Calculated properties

crystal	symmetry	system	method	remark	result
Au3 O12 Sc4 Sr1	Im-3	-	DFT-HSE06	-	computed gap of one spin 3.66 eV
Ba8GaGe2	C2/m	-	DFT-r2SCAN	-	bulk modulus 17 GPa
WFe2Ni	P4/mmm	-	DFT-r2SCAN	-	density of states within about 0.2 eV of the Fermi level 0.516 states/eV per atom; mean Fermi velocity 3.676 10⁵ m/s; spin polarisation near the Fermi level -40.68 %; shear modulus (Hill average) 93.29 GPa; Young's modulus (Hill average) 246.9 GPa; elastic constant C11 298.9 GPa
Bi1 Li1 O4 Pt2	P4/nmm	-	DFT-r2SCAN	-	distance to the next valence band 0.73 eV
ordered Al0.5In0.5P0.25As0.25Sb0.5	Cm	-1% [100] uniaxial strain	MACE-MPA-0 (machine-learned potential)	-	lowest optical phonon at the zone centre (negative if imaginary) 41.14 cm⁻¹
Br1 Cs2 I5 Sn1	I4mm	-	r2SCAN+rVV10	-	energy above hull 6 meV/atom; cohesive energy 2.67 eV/atom; density 4.80 g/cm³; formation energy with spin-orbit coupling -1.132 eV/atom
Ba2SrUO6	R-3	-	DFT-HSE06	-	computed band gap 4.2 eV
Pd1 Se4 Sn1	C2/m	-	r2SCAN + SOC	The undoped crystal's own electrons and holes change the coefficient by 10 μV/K or more up to 10¹⁹ per cm³ at 300 K, up to 10¹⁹ at 600 K and up to 10²⁰ at 900 K, and the second set's often at heavier doping and lower temperature too. Those values, of which some even have their sign reversed, hang on the gap, and on giving electrons and holes the same relaxation time. r2SCAN usually makes a gap too narrow. HSE06 gives these bands a gap of 0.32 eV	undoped conductivity over relaxation time (300 K) 0.35 ×10¹⁸ per Ω m s; undoped conductivity over relaxation time (600 K) 2.3 ×10¹⁸ per Ω m s; undoped conductivity over relaxation time (900 K) 5.5 ×10¹⁸ per Ω m s
Ag5 Ba2 S6 Yb1	C2/m	-	DFT-r2SCAN	-	computed band gap 0.0 eV
O4 Sn1 Ti1	Cmmm	-	GW (G0W0 from r2SCAN)	-	computed least direct gap 3.67 eV; quasiparticle weight at valence top 0.74; quasiparticle weight at conduction bottom 0.76; computed band gap with spin-orbit coupling 3.67 eV; computed least direct gap with spin-orbit coupling 3.67 eV
Ni3 Pt2 Y1	P6/mmm	-	DFT-r2SCAN	metallic, and in good metals electrons carry most of the heat	bulk over shear modulus 2.30; longitudinal sound speed 4.84 km/s; transverse sound speed 2.54 km/s; mean sound speed 2.84 km/s; Debye temperature 341 K; minimum lattice thermal conductivity 0.89 W/(m K)
Ga2 Ni1 Sc1	Cmcm	-	DFT-r2SCAN	-	density of states within about 0.2 eV of the Fermi level 0.362 states/eV per atom
Ag5 Pd6 Sb1	Immm	-	DFT-r2SCAN	-	states at Fermi level with spin-orbit coupling 0.26 per eV per atom
Co1 Mo1 Ni2 O6	Cc	-	r2SCAN+U	-	magnetic moment 0.0 μB/atom
HoPtGe2	Immm	-	DFT-r2SCAN	-	electrons per atom (filled shells, Ho 5d) 2.2; band centre from the Fermi level (filled shells, Ho 5d) -3.17 eV; electrons per atom (filled shells, Pt 5d) 8.9; band centre from the Fermi level (filled shells, Pt 5d) -4.50 eV; electrons per atom (filled shells, Ge 4s) 1.4; band centre from the Fermi level (filled shells, Ge 4s) -9.32 eV
P-3m1 MgO2H2(0001) on Fm-3m SrF2(111)	-	-	r2SCAN+rVV10	-	work of separation 0.383 J/m²; shortest distance across 1.68 Å; interface dipole -0.661 eV
Cu10Sn3	P63/m	-	DFT-r2SCAN	-	resistivity times mean free path along worst axis 14.5 ×10⁻¹⁶ Ω m²
N1 Ti1 Y1	P4/nmm	-	DFT (LDA)	-	density of states within about 0.2 eV of the Fermi level 0.897 states/eV per atom
Cr1 O6 Pd1 Sb1	P4_2nm	-	r2SCAN+U	-	electrons per atom (filled shells, Sb 5p) 1.0; band centre from the valence band top (filled shells, Sb 5p) -5.73 eV; electrons per atom (filled shells, O 2p) 5.0; band centre from the valence band top (filled shells, O 2p) -3.69 eV
Br6 Pb1 Se1	R-3	-	r2SCAN+rVV10	-	distance to the next valence band 0.58 eV
Rb3TlTe2	Ibam	-	r2SCAN+rVV10	-	field gradient Vzz (Tl) -5.91 ×10²¹ V/m²; field gradient's asymmetry (Tl) 0.04; field gradient Vzz (Te) 11.3 ×10²¹ V/m²; field gradient's asymmetry (Te) 0.81
Al4 Mg1 Sr1	P6/mmm	-1% [11-20] uniaxial strain	DFT-r2SCAN	doubtful: the k-mesh, or the interpolation on it, may be too coarse	lowest optical phonon at the zone centre (negative if imaginary) 86.56 cm⁻¹
amorphous Ti63Si24La13 oxide	-	-	r2SCAN+rVV10	a learned potential made the glass	density 3.91 g/cm³
Y3RhSn2	Pnma	-	DFT-r2SCAN	-	states at Fermi level with spin-orbit coupling 0.40 per eV per atom
Ni0.625Mg0.375MoO4	P2/c	random alloy	r2SCAN+U	-	interaction parameter 0.021 eV per shared site; density 5.31 g/cm³; volume above Vegard's law -0.1 %
PdSi(011) (Pnma) on TiO2(101) (I4_1/amd)	-	-	r2SCAN+rVV10	-	shortest distance across 1.65 Å; interface dipole -0.159 eV
Cs2 O3 Po1	P321	-	r2SCAN+rVV10	-	nearest neighbours (Po–O) 1.97 Å; nearest neighbours (Cs–O) 3.01 Å
Y2CuAuO4	P-6m2	-	DFT-r2SCAN	-	shear modulus 31.1 GPa; Young's modulus 86.3 GPa; Poisson ratio 0.39; density 6.56 g/cm³; hydrostatic bulk modulus 122 GPa; universal anisotropy index 5.7
Ca1 Cu1 Sb1	P6_3/mmc	Ca vacancy (V_Ca), optimal growth conditions for forming the defect	r2SCAN with HSE06 band edges	-	formation energy with Fermi level in mid gap 0.02 eV
Br1 N1 Tl1	P2_1/c	-	r2SCAN+rVV10	-	electron mass within layers 0.92 m_e; electron density of states mass 2.2 m_e; effective density of conduction states at 300 K 8.4e+19 per cm³; distance to the next conduction band 0.00 eV; hole mass 0.80 m_e; hole mass within layers 0.54 m_e
C2 Na1 O6 Y1	C2/c	-	DFT-r2SCAN	-	energy above hull 8 meV/atom; cohesive energy 6.02 eV/atom; density 3.15 g/cm³
BeSe(100) (F-43m) with a Zr3GeO8(001) (I-42m) overlayer	-	-	r2SCAN+rVV10 with HSE06 band edges	-	valence offset (film less substrate) -3.53 eV; conduction offset (film less substrate) -1.15 eV